DFT results

At the r²SCAN + SOC level, Ba2CaP2 (space group P2_1/c, No. 14) shows an electrical conductivity per relaxation time σ/τ of the undoped material in its most conductive direction at 900 K of 0.00024 ×10¹⁸ per Ω m s, an undoped electrical conductivity normalised by relaxation time τ (second principal axis, 900 K) of 9.6e-05 ×10¹⁸ per Ω m s and an undoped σ/τ along the least conducting axis at 900 K of 8.5e-05 ×10¹⁸ per Ω m s.
At the r²SCAN level, Li2SrSnS4 (space group I-42m) shows an effective longitudinal optical phonon frequency of 35 meV.
According to r²SCAN with HSE06 band edges, fluorine at the oxygen position in tin(II) oxysulfate (space group P-42_1c, No. 114) (site 8e at 0.15 0.32 0.44) has a (−/+) transition level above the valence band of 1.68 eV and a (−/+) transition level below the conduction band of 2.91 eV.
At the r²SCAN0 level, Ca2InLaS4 (space group P2/m, No. 10) (+1.2% biaxial strain in the (001) plane) shows a calculated minimum direct band gap of 1.998 eV.